Simulation summary

formula & space group & functional & result \\
\hline
LaNiRuAl2 & No. 129 & DFT (PBEsol) & cell volume V (10 atoms) 179.2 Å³; volume per atom 17.92 Å³ \\
Mg3CdO4 & No. 12 & DFT (PBE) & unit cell volume (16 atoms) 170.9 Å³; volume per atom 10.68 Å³ \\
UPtSn & No. 189 & PET-OMat-S (machine-learned potential) & volume of the unit cell 200.2 Å³; number of formula units Z 3; volume per atom 22.24 Å³ \\
tetragonal PbTiO3 & P4mm & revPBE & volume of the conventional unit cell 71.94 Å³; number of formula units Z 1 \\
Sc6O5 & No. 12 & r2SCAN meta-GGA & unit cell volume 265.9 Å³; number of atoms in the cell 22; volume per atom 12.09 Å³ \\
Sr2YSbO6 & No. 87 & DFT (PBE) & unit-cell volume 289.3 Å³; number of formula units Z 2 \\
TaVSe5 & P-1 & DFT (PBEsol) & conventional cell volume 295.7 Å³; number of formula units Z 2 \\
La2Cl3I3 & No. 174 & r2SCAN meta-GGA & unit cell volume (8 atoms) 261.0 Å³; volume per atom 32.63 Å³ \\
Rh4NiSi2 & No. 166 & MACE-MPA-0 (machine-learned potential) & unit cell volume (hexagonal axes, Z = 3) 284.2 Å³; volume per atom 13.53 Å³ \\
C16H20O2 & No. 2 & r2SCAN+rVV10 & unit cell volume (38 atoms) 310.8 Å³ \\
LiPu3Cl8 & No. 166 & r2SCAN+rVV10 & conventional cell volume (hexagonal axes, 36 atoms) 916.9 Å³ \\
Ba2YTaO6 & No. 225 & r2SCAN meta-GGA & unit-cell volume (40 atoms) 605.2 Å³; volume per atom 15.13 Å³ \\
Au2PdNiSi4 & No. 6 & MACE-MPA-0 (machine-learned potential) & cell volume V 121.0 Å³; number of atoms in the cell 8 \\
Hf2SnGeO8 & No. 65 & vdW-DF & unit cell volume 299.2 Å³; number of atoms in the cell 24; volume per atom 12.47 Å³ \\
Li8Ga3 & R-3m & DFT (PBE) & unit cell volume (hexagonal axes) 521.7 Å³; number of formula units Z 3; volume per atom 15.81 Å³ \\
Zr3AlC2 MAX phase & P63/mmc & r2SCAN meta-GGA & volume of the unit cell (Z = 2) 192.1 Å³ \\
Sn2VTe3S2Se & No. 156 & DFT-LDA & unit cell volume (Z = 1) 220.1 Å³ \\
TaNb3N4 & No. 25 & DFT (PBEsol) & cell volume 83.46 Å³; number of formula units Z 1 \\
B2 MnZn & - & RPBE & volume of the conventional unit cell 28.82 Å³; number of atoms in the cell 2; volume per atom 14.41 Å³ \\
Sr3NiInO6 & No. 14 & r2SCAN+U & volume of the unit cell (Z = 4) 596.6 Å³ \\
Ta7Cr3B8 & P6/mmm & DFT (PBE) & unit cell volume 198.9 Å³; number of atoms in the cell 18 \\
Al2InGaO6 & No. 146 & MACE-MPA-0+D3(BJ) (machine-learned potential) & cell volume V (hexagonal axes) 296.0 Å³; number of formula units Z 3; volume per atom 9.867 Å³ \\
AuAg2Se2 & C2/m & DFT (PBEsol) & cell volume V 441.6 Å³; number of formula units Z 4 \\
CsCl-type ZrOs & - & r2SCAN meta-GGA & cell volume 35.06 Å³; number of atoms in the cell 2; volume per atom 17.53 Å³ \\
Rb2MoOCl5 & No. 107 & HSE06 hybrid DFT & unit cell volume 517.4 Å³; number of formula units Z 2; volume per atom 28.75 Å³ \\
Sr2Al7 & No. 164 & r2SCAN meta-GGA & unit cell volume (9 atoms) 197.0 Å³; volume per atom 21.89 Å³ \\
K2AgLiTeSe & No. 24 & DFT-LDA & unit-cell volume 617.6 Å³; number of formula units Z 4 \\
Li8Se3S & No. 221 & WC & cell volume V (12 atoms) 208.5 Å³ \\
PtS2 & No. 58 & mBEEF & cell volume V 106.2 Å³; number of atoms in the cell 6; volume per atom 17.70 Å³ \\
WSiGe & No. 153 & DFT-LDA & volume of the conventional unit cell 124.8 Å³; number of formula units Z 3; volume per atom 13.86 Å³ \\
CdSnAsSb & No. 160 & r2SCAN meta-GGA & unit cell volume (hexagonal axes) 379.9 Å³; number of formula units Z 3 \\
Ca2Pt3Cu & No. 166 & r2SCAN+SOC & cell volume V (hexagonal axes) 323.3 Å³; number of atoms in the cell 18 \\